First-principles data

1. BeGeAs₂ (I4̄2d): r2SCAN volume of the unit cell 317.3 Å³, number of atoms in the cell 16
2. CuAuTiHf (P4mm): r2SCAN volume of the unit cell 66.89 Å³, number of formula units Z 1
3. Al₅In₂As₅P₂ (R3m): PBEsol volume of the unit cell (hexagonal axes, Z = 3) 988.3 Å³, volume per atom 23.53 Å³
4. AlGaCu₂S₄ (I4̄): HSE06 volume of the unit cell 301.0 Å³, number of formula units Z 2
5. Cu₃RuSi₃ (P1): r2SCAN volume of the unit cell (Z = 11) 986.4 Å³
6. HfTi₂CN₂ (I4/mmm): PBEsol volume of the unit cell (12 atoms) 124.2 Å³
7. L21 CuNi₂Sb: HSE06 volume of the unit cell (Z = 4) 208.2 Å³, volume per atom 13.02 Å³
8. B19 IrMo: MACE-MPA-0 (machine-learned potential) volume of the unit cell 59.52 Å³, number of atoms in the cell 4, volume per atom 14.88 Å³
9. TiZr₂HfO₈ (I4̄2m): PET-MAD-S 1.6 (machine-learned potential) volume of the unit cell 264.0 Å³, number of formula units Z 2
10. Zn₂Ba₃Ge₄ (C2/m): r2SCAN volume of the unit cell (Z = 2) 494.7 Å³
11. PbSi5C4Ge2 (P3m1): r2SCAN volume of the unit cell (12 atoms) 177.1 Å³
12. hafnium triselenide (Cmcm): r2SCAN+rVV10 volume of the unit cell (Z = 4) 384.2 Å³